| compound | space group | method | remark | result |
|---|---|---|---|---|
| Al2GaRh3 | P4/mmm | r²SCAN | - | mean imaginary part of the interband dielectric function from 800 to 2500 nm 19 |
| Zn0.75Mg0.25O/ZnO interface on a (0001) Zn0.75Mg0.25O substrate | - | HSE06 + spin-orbit coupling | this method failed a lab check: barrier for holes | valence-band edge of Zn0.75Mg0.25O above that of ZnO -0.203 eV |
| CoMnY2 | R3m | r2SCAN+rVV10 | - | incompressibility 54 GPa |
| CoSi(110) on Ca2Ge(011) | - | r2SCAN+rVV10 with HSE06 band edges | this method failed a lab check: a barrier's change between two metals on one substrate | electron barrier height 0.71 eV; hole barrier height -0.02 eV |